According to DFT-HSE06, Pb2SSn4Te5 (space group P3m1, no. 156) has a mean atomic volume of 31.5 Å³/atom.
At the DFT-HSE06 level, K2AgAuS2 (space group P-6m2) shows a mean atomic volume of 25.3 Å³/atom.
At the DFT-r2SCAN level, GeMg4Rh2Sn (space group P-6m2, no. 187) shows a mean atomic volume of 18.3 Å³/atom.
At the r2SCAN+D3(BJ)-ATM+SOC level, In5P4Sb (space group Imm2, no. 44) ((100) biaxial strain, ε = -2.4%) shows a mean atomic volume of 26.3 Å³/atom.